DFT results

PBEsol predicts that InZn2LaMg (space group C2, no. 5) has a volume of the unit cell (Z = 6) of 659.4 Å³ and a volume per atom of 21.98 Å³.

PBEsol gives antiperovskite K3OI a unit cell volume of 146.2 Å³, a number of atoms in the cell of 5 and a volume per atom of 29.25 Å³.

r2SCAN predicts that wurtzite-derived cadmium germanium nitride has a unit cell volume of 210.6 Å³ and a number of atoms in the cell of 16.

PET-OMAD-S (machine-learned potential) gives Al3AgAu2Ca3 (space group P-62m, no. 189) a unit cell volume of 188.5 Å³ and a number of formula units Z of 1.

r2SCAN predicts that K2Ni2Se3O9 (space group R3m, no. 160) has a conventional cell volume (hexagonal axes, 48 atoms) of 682.1 Å³.

r2SCANh predicts that tetragonal perovskite strontium stannate has a unit cell volume (Z = 4) of 262.6 Å³.

r2SCANh gives thulium phosphate (TmPO4) (space group I41/amd, no. 141) a unit cell volume (24 atoms) of 273.4 Å³ and a volume per atom of 11.39 Å³.

r2SCAN gives Y2Sr2CP2 (space group P4mm, no. 99) a unit-cell volume (Z = 2) of 399.1 Å³.